First-principles data

Calculations on Hf3As6O19F4 [P1, no. 1] with r2SCAN+rVV10 yield a ρ of 4.61 g/cm³, an E_hull (compound itself excluded from the hull) of 41 meV per atom and an atomization energy per atom of 5.20 eV atom⁻¹.
With r²SCAN, we obtain for W9O25Cl4 [Pc, no. 7] a ρ of 6.10 g/cm³, an E_hull (compound itself excluded from the hull) of 2 meV per atom and an atomization energy per atom of 6.06 eV atom⁻¹.